Crystal & Symmetry & Functional & Result \\
\hline
BaSr4In2 & R-3m & r²SCAN & quadrupole coupling size (In) 3.66 MHz; highest NQR line (In) 0.610 MHz \\
MgGa2Sn & P4/mmm & r²SCAN & quadrupole coupling size (Ga) 10.0 MHz; highest NQR line (Ga) 5.20 MHz; field gradient Vzz (Sn) 4.29 ×10²¹ V/m²; field gradient's asymmetry (Sn) 0.00 \\
VCrAl & P3m1 & r²SCAN & quadrupole coupling size (Cr) 2.13 MHz; highest NQR line (Cr) 1.06 MHz; field gradient Vzz (Al) 1.16 ×10²¹ V/m²; field gradient's asymmetry (Al) 0.00; quadrupole coupling size (Al) 4.11 MHz; highest NQR line (Al) 1.23 MHz \\
Ni9InAl2 & P4/mmm & r²SCAN & quadrupole coupling size (Al) 0.291 MHz; highest NQR line (Al) 0.087 MHz \\
sodalite-type strontium sulphoaluminate & I-43m & r²SCAN & quadrupole coupling size (Al) 5.58 MHz; highest NQR line (Al) 1.67 MHz; field gradient Vzz (S) 0.00 ×10²¹ V/m² \\
Sr2CuGeSi2 & Fmmm & r²SCAN & quadrupole coupling size (Ge) 29.0 MHz; highest NQR line (Ge) 4.82 MHz; field gradient Vzz (Si) 2.23 ×10²¹ V/m²; field gradient's asymmetry (Si) 0.79 \\
RbNaInI6 & P1 & r²SCAN+rVV10 & quadrupole coupling size (Na) 1.62 MHz; highest NQR line (Na) 0.830 MHz; field gradient Vzz (In) -6.85 ×10²¹ V/m²; field gradient's asymmetry (In) 0.29; quadrupole coupling size (In) 128 MHz; highest NQR line (In) 21.2 MHz \\
CoAlW2O8 & P-1 & r²SCAN+U & quadrupole coupling size (Al) 5.38 MHz; highest NQR line (Al) 1.44 MHz \\
Mg2GaCr3S8 & R-3m & r²SCAN & quadrupole coupling size (Ga) 3.49 MHz; highest NQR line (Ga) 1.75 MHz; field gradient Vzz (Cr) -1.00 ×10²¹ V/m²; field gradient's asymmetry (Cr) 0.61; quadrupole coupling size (Cr) 3.63 MHz; highest NQR line (Cr) 1.92 MHz \\
LaMoN3 & P21/m & r²SCAN & quadrupole coupling size (Mo) 4.09 MHz; highest NQR line (Mo) 1.22 MHz \\
TaIBr3 & Immm & r²SCAN+rVV10 & quadrupole coupling size (I) 713 MHz; highest NQR line (I) 208 MHz \\
Yb3AuIn3Ge2 & P-62m & r²SCAN & quadrupole coupling size (Ge) 59.7 MHz; highest NQR line (Ge) 9.95 MHz \\
MnNi3Zn2 & P4/mmm & r²SCAN & quadrupole coupling size (Zn) 1.47 MHz; highest NQR line (Zn) 0.441 MHz \\
BaBiZnF7 & P21/c & r²SCAN & quadrupole coupling size (Bi) 97.7 MHz; highest NQR line (Bi) 15.8 MHz; field gradient Vzz (Zn) -5.37 ×10²¹ V/m²; field gradient's asymmetry (Zn) 0.59; quadrupole coupling size (Zn) 15.8 MHz; highest NQR line (Zn) 4.48 MHz \\
Sr2Pd6AlSi & C2/m & r²SCAN & quadrupole coupling size (Al) 17.3 MHz; highest NQR line (Al) 5.17 MHz; field gradient Vzz (Si) -4.74 ×10²¹ V/m²; field gradient's asymmetry (Si) 0.08 \\
CaNiSi & P213 & r²SCAN & quadrupole coupling size (Ni) 1.56 MHz; highest NQR line (Ni) 0.779 MHz; field gradient Vzz (Si) 4.54 ×10²¹ V/m²; field gradient's asymmetry (Si) 0.00 \\